Calculated properties

* hexagonal La2HTe2F (space group P-6m2, no. 187): r2SCAN energy above hull (E_hull) 11 meV atom⁻¹, cohesive energy per atom 4.87 eV/atom, density 6.45 g/cm^3, formation energy E_f calculated with spin–orbit coupling (SOC) -2.265 eV/atom
* Sr2MoWO8 (space group I-4): PBEsol mean high-frequency relative permittivity 3.696, average lattice thermal conductivity at room temperature 2.453 W m⁻¹ K⁻¹, κph(300 K) perpendicular to the c axis 2.555 W m⁻¹ K⁻¹, c-axis κ_lat at room temperature 2.248 W m⁻¹ K⁻¹, average lattice thermal conductivity of the isotopically pure crystal at room temperature 2.466 W m⁻¹ K⁻¹, mean long-wavelength refractive index 1.923
* (100) tetragonal Pd5Au2Te surface (space group I4/mmm, no. 139), t_film = 4.1 Å: PBEsol WF 5.03 eV
* orthorhombic Mg3ZnO4 (space group Pmmm, no. 47), hydrogen in an interstitial position (H_i): DD-RSH-CAM trap level Et − Ev (1+/1-) 5.56 eV, trap depth Ec − Et (1+/1-) 1.23 eV
* CaSc4Au5 (space group P4/mmm): r2SCAN average QTAIM atomic volume of Ca 13.9 Å3, average QTAIM atomic volume of Sc 10.9 Å3, average QTAIM atomic volume of Au 28.7 Å3
* rhombohedral Sr7Ta4V2O21 (space group R32, no. 155), u: 4.1, j: 0.47, bands: r2scan, kelvin: 600: r²SCAN+DMFT on the frontier bands at 600 K with U = 4.1 eV and J = 0.47 eV single-axis instantaneous local moment (frontier-band DMFT) 1 Bohr magnetons
* orthorhombic Y2Mn3Al9 (space group Cmcm, no. 63): r2SCAN m(Y) -0.16 Bohr magnetons
* orthorhombic MoO3 (space group Pnma, no. 62): r2SCAN (remark: has imaginary modes) static εr 50.2; vs observed: static permittivity = 17 (at 1 kHz)
* orthorhombic CaLaCu2Ge4 (space group Amm2, no. 38): HSE06 formation enthalpy -0.55 eV/atom
* tetragonal CuCrTiS4 (space group P4122, no. 91): r²SCAN+rVV10 magnetization M 0.00 μ_B/atom
* tetragonal LaY3B24 (space group P4/mmm, no. 123): r2SCAN hyperbolic bandwidth 0.00 eV, average interband ε₂ between 800 and 2500 nm 2.1
* hexagonal Y4AuN3 (space group P63/mmc, no. 194): r2SCAN mean atomic volume 17.0 Å^3/atom